formula & symmetry & method & electron effective mass at 5° from [101] [m₀] \\
\hline
monoclinic C$_6$H$_{16}$Cl$_2$CuN$_8$O$_2$S$_2$ & P2$_1$/c & r²SCAN+rVV10 & 48 \\